NiCuIn4 (space group P4/mmm), at 3 GPa by PBEsol -> lowest optical phonon at the zone centre (negative if imaginary) 80.34 cm⁻¹
BeCu2SiS4 (space group I-42m, #121) by r2SCAN (remark: signs depend on the cell's orientation) -> Pockels coefficient (r63) 0.55 pm/V, Pockels coefficient (r41) 0.19 pm/V
MgGe2As2Se2 (space group R-3m, #166), wavelength: 850, thickness: 1500, diameter: 30, bias: 3, gap: HSE06, bands: hse06 by AMSET (on HSE06's bands) -> mobility of electrons in the photodiode 2441.2 cm²/(V s), mobility of holes in the photodiode 156.4 cm²/(V s)
Ir2CrTiB2 (space group P-62m, #189) by r2SCAN -> mean Bader basin volume (Ti) 8.6 Å³, mean Bader basin volume (Cr) 8.8 Å³, mean Bader basin volume (Ir) 17.4 Å³, mean Bader basin volume (B) 7.8 Å³
GdKFr2I6 (space group Fm-3m, #225) by r2SCAN+rVV10 shifted to the HSE06 gap -> onset of direct absorption at 10 per μm 5.15 eV, direct absorption at 589 nm 0.00 per μm, efficiency of an ideal solar cell 0.5 μm thick by direct absorption 0.0 %
β-SnS (space group Cmcm) by r2SCAN+rVV10 -> energy above hull 23 meV/atom, cohesive energy 3.77 eV/atom, density 5.25 g/cm³, formation energy with spin-orbit coupling -0.488 eV/atom [measured: SnS (Pnma): cohesive energy 682 kJ/mol (heats of formation), formation enthalpy -100 kJ/mol (298 K); SnS (orthorhombic, Pnma): density 5.08 g/cm³]
Y2NiCu (space group Amm2) by r2SCAN -> interband ε2 (0.5 eV) 52, interband ε2 (0.75 eV) 56, interband ε2 (1 eV) 36, interband ε2 (1.25 eV) 29, interband ε2 (1.5 eV) 22, interband ε2 (2 eV) 16
InScN2 (space group Pmm2, #25) by HSE06 -> theoretical band gap 2.51 eV
PbKB5O9 (space group P2_1/c, #14) by r2SCAN -> electron density of states mass 2.5 m_e, effective density of conduction states at 300 K 1e+20 per cm³, distance to the next conduction band 0.01 eV, hole mass 9.5 m_e, hole density of states mass 10 m_e, effective density of valence states at 300 K 8.1e+20 per cm³
C10H4Cl2N2S (space group P-1) by r2SCAN+rVV10 -> electrons per atom (filled shells, S 3p) 3.2, band centre from the valence band top (filled shells, S 3p) -4.57 eV, electrons per atom (filled shells, Cl 3p) 5.0, band centre from the valence band top (filled shells, Cl 3p) -4.09 eV
Bi2AcLi2K (11-20) surface (space group P-3m1, #164), 9.8 Å thick film by r2SCAN+SOC (remark: doubtful: it includes the strain energy of another functional's geometry) -> surface energy 0.57 J/m2
CuCaP2O7 (space group P-1, #2) by r2SCAN -> elastic constant (C24) 7.5 GPa, elastic constant (C25) -1.3 GPa, elastic constant (C26) 23.9 GPa, elastic constant (C34) 4.2 GPa, elastic constant (C35) -15.3 GPa, elastic constant (C36) -6.9 GPa